Formula & Space group & Theory & Result \\
\hline
TaNbC$_2$ & #6 & r2SCAN meta-GGA & cell volume V 145.0 Å³; number of formula units Z 3 \\
sodium & #229 & OFR2 & cell volume V 71.24 Å³; number of atoms in the cell 2; volume per atom 35.62 Å³ \\
TiZrTa2N4 & Pmm2 & MACE-MPA-0 (machine-learned potential) & unit-cell volume 85.72 Å³; number of atoms in the cell 8 \\
Mg$_5$Co & #194 & r2SCAN meta-GGA & conventional cell volume 245.0 Å³; number of atoms in the cell 12 \\
Cs$_2$PtF$_2$Br$_2$ & #25 & DFT (PBEsol) & unit cell volume (7 atoms) 215.4 Å³ \\
KNa2AuO2 & I4mm & MACE-MPA-0 (machine-learned potential) & conventional cell volume (Z = 2) 226.2 Å³ \\
Cu$_5$Co$_3$Ni$_6$ & #8 & r2SCAN meta-GGA & unit-cell volume (28 atoms) 305.4 Å³ \\
Cd$_2$TeS & #115 & SCAN & volume of the unit cell (4 atoms) 119.2 Å³; volume per atom 29.79 Å³ \\
MgHf$_3$Zn$_4$ & #47 & r2SCAN meta-GGA & unit cell volume (Z = 1) 140.2 Å³ \\
Sr$_2$CuZn$_6$Al & #166 & r2SCAN meta-GGA & unit cell volume (hexagonal axes) 616.2 Å³; number of atoms in the cell 30 \\
Hf$_2$SnSiO$_8$ & #119 & SevenNet-0+D3(BJ) (machine-learned potential) & unit cell volume 287.9 Å³; number of formula units Z 2 \\
CoCrTe & #216 & r2SCAN meta-GGA & unit cell volume 207.8 Å³; number of atoms in the cell 12; volume per atom 17.32 Å³ \\
CoMn$_2$N$_3$ & #164 & r2SCAN meta-GGA & unit cell volume (Z = 1) 52.02 Å³ \\
LaZrSbO$_6$ & #149 & vdW-DF-cx & cell volume V 132.6 Å³; number of atoms in the cell 9 \\
La$_2$PtZn & #38 & rMS-RPBEl & unit cell volume 210.1 Å³; number of atoms in the cell 8; volume per atom 26.27 Å³ \\
CaSn2 & P21/m & DFT (PBEsol) & cell volume 159.4 Å³; number of formula units Z 2; volume per atom 26.57 Å³ \\
HfSiN$_2$O & #8 & DFT (PBE) & unit cell volume (20 atoms) 290.9 Å³ \\
NbGa$_7$Sb$_8$ & #216 & r2SCAN meta-GGA & volume of the conventional unit cell 1889 Å³; number of formula units Z 4 \\
GeGa$_4$STe$_6$ & #164 & r²SCAN+rVV10 & unit cell volume (Z = 1) 313.0 Å³ \\
MoWPt$_2$Pd$_2$ & #25 & DFT (PBEsol) & unit cell volume 176.8 Å³; number of atoms in the cell 12 \\
Zr$_4$PdAu & #65 & SevenNet-l3i5 (machine-learned potential) & cell volume (Z = 2) 251.3 Å³ \\
Ta$_3$As$_2$P & #44 & MACE-MPA-0 (machine-learned potential) & unit cell volume (24 atoms) 403.3 Å³ \\
Sn7GeSi6C2 & Pm & r2SCAN meta-GGA & cell volume 378.3 Å³; number of formula units Z 1; volume per atom 23.64 Å³ \\
Cd$_3$Hg$_2$ZnTe$_6$ & #156 & HSE06 hybrid DFT & unit cell volume 411.1 Å³; number of atoms in the cell 12 \\
La3Tl3S3TeSe2 & Cm & GAM & cell volume V 818.4 Å³; number of atoms in the cell 24 \\
Rb$_2$LiInCl$_6$ & #166 & SevenNet-0 (machine-learned potential) & volume of the unit cell (hexagonal axes) 1684 Å³; number of formula units Z 6 \\
ZrTa$_2$Ga$_4$ & #139 & MACE-MPA-0 (machine-learned potential) & volume of the conventional unit cell (14 atoms) 239.2 Å³; volume per atom 17.09 Å³ \\
MgZn$_6$O$_7$ & #12 & MACE-MPA-0 (machine-learned potential) & unit cell volume (Z = 2) 283.1 Å³; volume per atom 10.11 Å³ \\
La$_6$In$_5$Sb & #71 & r2SCAN meta-GGA & unit cell volume 736.1 Å³; number of atoms in the cell 24; volume per atom 30.67 Å³ \\
FeRuTe2Se2 & Pm & r²SCAN+rVV10 & conventional cell volume (Z = 1) 117.6 Å³ \\
Ti$_4$NiZn & #123 & SevenNet-l3i5 (machine-learned potential) & unit cell volume 92.76 Å³; number of formula units Z 1 \\
GeTaO4 & P21/m & r2SCAN meta-GGA & unit cell volume (Z = 4) 298.8 Å³; volume per atom 12.45 Å³ \\